First-principles data

Calculations on Fe5 Sc1 [P6/mmm] with PBEsol+DMFT yield an electronic heat capacity coefficient γ of 184.56 mJ/(mol K²).
Calculations on Pt4 Sr1 Tl1 [F-43m] with DFT-r2SCAN yield an energy above hull of 0.0 meV/atom, a cohesive energy of 5.07 eV/atom, a states at Fermi level of 0.29 per eV per atom, an unenhanced Sommerfeld coefficient of 4.08 mJ/(mol K²), a density of 15.43 g/cm³ and a formation energy with spin-orbit coupling of -0.586 eV/atom.